Simulation summary

formula & space group & method & E(VB) − E(VB−1) [eV] \\
\hline
Al(NH$_3$)$_2$Br$_3$ & C2/m & r2SCAN+rVV10 & 0.57 \\
Na$_3$DyEr$_2$S$_6$ & C2/m & r2SCAN & 0.00 \\